K2C3O4F6 in Pnnm
functional: PBE0
unit cell volume: 465.3 Å³
number of atoms in the cell: 30
volume per atom: 15.51 Å³

GaBP2 in R3m
functional: LDA
unit cell volume (hexagonal axes): 186.6 Å³
number of atoms in the cell: 12
volume per atom: 15.55 Å³